formula  space group  case  theory  remark  result
tetragonal TaPt  P4/mmm, no. 123  -  SevenNet-l3i5 (machine-learned potential)  -  lowest zone-center optical phonon frequency (negative if imaginary) 96.84 cm⁻¹
hexagonal Mg3PdGa2Al3  P-62m, no. 189  -  SevenNet-0 (machine-learned potential)  -  lowest zone-center optical phonon frequency (negative if imaginary) 80.62 cm⁻¹
monoclinic Na2LiCa6N3S3  C2/m, no. 12  -  PET-OMat-S (machine-learned potential)  -  lowest zone-center optical phonon frequency (negative if imaginary) -54.00 cm⁻¹
UWN4  P4/mmm  +1.5% biaxial strain in the (001) plane, other dimensions held  SevenNet-l3i5 (machine-learned potential)  -  lowest zone-center optical phonon frequency (negative if imaginary) -251.7 cm⁻¹
Ir3ZnGa2  P4/mmm  -  PBEsol  -  lowest zone-center optical phonon frequency (negative if imaginary) 64.09 cm⁻¹; phonon resistivity ρph perpendicular to c at room temperature 3.804 μΩ-cm; ρc (phonon-limited, 300 K) 4.543 μΩ-cm; EPC constant λ 0.130; electron mean free path at room temperature 38.27 nm
trigonal Al2WO6  P-31m, no. 162  -  r²SCAN  -  lowest zone-center optical phonon frequency (negative if imaginary) 263.3 cm⁻¹; phonon thermal conductivity along the c-axis at room temperature 26.00 W m-1 K-1
yellow HgI2  Cmc2_1, no. 36  2 GPa  MACE-MPA-0+D3(BJ) (machine-learned potential)  doubtful  lowest zone-center optical phonon frequency (negative if imaginary) 24.92 cm⁻¹
orthorhombic Mg2Zn2S3Te  Amm2, no. 38  uniaxially strained by -1.2% along [010]  r²SCAN  -  lowest zone-center optical phonon frequency (negative if imaginary) 51.92 cm⁻¹; average high-frequency dielectric constant 5.057; zero-frequency electronic refractive index (directional average) 2.249
rhombohedral RbCrS2  R3m, no. 160  under biaxial strain of +2% in the (10-10) plane, other dimensions fixed  SevenNet-l3i5 (machine-learned potential)  -  lowest zone-center optical phonon frequency (negative if imaginary) 69.15 cm⁻¹
hexagonal Ti4GeC2Sb  P-6m2, no. 187  -  PBEsol  -  lowest zone-center optical phonon frequency (negative if imaginary) 85.88 cm⁻¹; phonon resistivity ρph perpendicular to c at room temperature 16.22 μΩ-cm; ρc (phonon-limited, 300 K) 42.94 μΩ-cm; EPC constant λ 0.392; electron mean free path at room temperature 5.758 nm
rhombohedral Ge3Si7  R3m, no. 160  (0001) biaxial strain, ε = -0.75%  PBEsol  -  lowest zone-center optical phonon frequency (negative if imaginary) 60.25 cm⁻¹
tetragonal Sr2CaInC  P4/mmm, no. 123  -  WC  -  lowest zone-center optical phonon frequency (negative if imaginary) 55.21 cm⁻¹
trigonal TiZr3SSe7  P3m1, no. 156  -  r2SCAN+D3(BJ)  -  lowest zone-center optical phonon frequency (negative if imaginary) 18.45 cm⁻¹
rhombohedral Ga4AlBN6  R3, no. 146  8 GPa  HSE06  -  lowest zone-center optical phonon frequency (negative if imaginary) 167.8 cm⁻¹
monoclinic GaAlInB2N5  Cm, no. 8  (001) biaxial strain, ε = -1.6%  PBEsol  -  lowest zone-center optical phonon frequency (negative if imaginary) 111.1 cm⁻¹; average high-frequency dielectric constant 5.939; zero-frequency electronic refractive index (directional average) 2.437
tetragonal Sn3Bi  I-42d, no. 122  -  SevenNet-0 (machine-learned potential)  -  lowest zone-center optical phonon frequency (negative if imaginary) 18.62 cm⁻¹